Computed values

LaScO3(001)/MgB7(010) | r2SCAN+rVV10 | separation work 2.28 J m⁻² | shortest interatomic distance across the interface 1.44 Å | interface dipole -0.41 eV
Ibam Ba2ZnAs2(010) on P63mc CdS(11-20) | r2SCAN+rVV10 | separation work 0.999 J m⁻² | shortest interatomic distance across the interface 2.73 Å | interface dipole -2.89 eV